At the r2SCAN+rVV10 level, Na₄Ra₂SnAs₄ (P6₁, No. 169) shows a net spin moment of 0.0 Bohr magnetons per atom.